Computed values

Q: What does DFT-r2SCAN give for As2BaCrCu [I-4m2]?
A: The bulk modulus B is 59 GPa.

Task: estimate the DFT-HSE06 result for holes in RbTmS2 [R-3m].
Answer: thermopower S with 1e+18 carriers/cm³ at 300 K 564 uV/K, thermopower S with 1e+19 carriers/cm³ at 300 K 367 uV/K, thermopower S with 1e+20 carriers/cm³ at 300 K 182 uV/K and thermopower S with 1e+21 carriers/cm³ at 300 K 41 uV/K

Task: estimate the DFT-PBEsol result for SrCuGa2Al [I-4m2] (remark: without LO-TO splitting).
Answer: top zone-centre optical mode 278 cm⁻¹

Q: What does DFT-r2SCAN give for As4Sc3Y [Cmmm]?
A: The modulus of elasticity in shear is 59.5 GPa, the Young's modulus E is 146 GPa, the ν is 0.23, the density ρ is 5.04 g/cm^3, the modulus of hydrostatic compression is 88.5 GPa and the universal anisotropy factor A_U is 0.37.

Q: What does r²SCAN+rVV10 give for an In dopant on a Pb site in F3FrPb [Pm-3m] (site fraction 1/7)?
A: The total spin moment per cell is 1 μB and the largest local magnetic moment (spin contribution) is 0.243 μB.

Q: What does DFT-r2SCAN give for Ca2Pt3AuGe4 [P-4m2]?
A: The E_f is -0.74 eV/atom.

Task: estimate the DFT-r2SCAN result for Ac4O7Rh [C2/m].
Answer: DOS(E_F) (with SOC) 0.15 per eV per atom

Q: What does DFT-r2SCAN give for the (100) surface of MgPb2SSe2 [Imm2] (10.2 Å film)?
A: The surface electron affinity is 3.76 eV.

Task: estimate the Boltzmann equation in the hybrid HSE06 result for AgGaS4Zn2 [I-42m] (temperature: 300).
Answer: average lattice thermal conductivity at 300 K from the Boltzmann transport equation (HSE06) 5.69 W/m·K, LTC in the most thermally resistive direction at 300 K from the phonon Boltzmann equation at the HSE06 level 5.31 W/m·K, max-to-min anisotropy ratio of the phonon thermal conductivity at 300 K from HSE06 BTE calculations 1.11, HSE06 mean relative line width of the phonon modes at 300 K from the Peierls-Boltzmann equation 1.80 % and ratio of coherences' conductivity κ_C to total lattice thermal conductivity at 300 K (Boltzmann equation, HSE06) 2.00 %

Task: estimate the DFT-r2SCAN result for H6LaO6P3 [P-1].
Answer: phonon contribution to the Helmholtz free energy (T = 50 K) 148 meV per atom, phonon contribution to the Helmholtz free energy (T = 100 K) 146 meV per atom, phonon contribution to the Helmholtz free energy (T = 200 K) 138 meV per atom, phonon contribution to the Helmholtz free energy (T = 298 K) 124 meV per atom, phonon contribution to the Helmholtz free energy (T = 600 K) 58 meV per atom and phonon contribution to the Helmholtz free energy (T = 1000 K) -74 meV per atom

Q: What does DFT-r2SCAN give for La2PdCuGe4 [Amm2]?
A: The plasma frequency is 3.3 eV, the r.m.s. band velocity at the Fermi level is 0.51 ×10⁶ m/s, the density of states at the Fermi level for both spins is 0.32 per eV per atom, the electron-phonon coupling parameter λ_ep is 0.47, the electron–phonon transport coupling constant λ_tr is 0.48 and the phonon energy at which the cumulative transport electron-phonon coupling reaches half its total is 12 meV.

Task: estimate the r²SCAN+rVV10 result for La5YP6 [C2/m].
Answer: volume per atom 26.9 A^3/atom